First-principles data

1. Sr2LaRh4Sb3 (space group #115): DFT-r2SCAN mean Bader charge (Sr) 1.40 e, mean Bader charge (La) 1.26 e, mean Bader charge (Rh) -0.85 e, mean Bader charge (Sb) -0.22 e
2. CsH2PO4 (space group P21/m): DFT-r2SCAN mean Bader charge (Cs) 0.92 e, mean Bader charge (H) 0.67 e, mean Bader charge (P) 3.88 e, mean Bader charge (O) -1.53 e
3. Ga2(TeO3)3·3H2O (space group #161): DFT-r2SCAN mean Bader charge (Ga) 2.06 e, mean Bader charge (H) 0.64 e, mean Bader charge (Te) 2.37 e, mean Bader charge (O) -1.26 e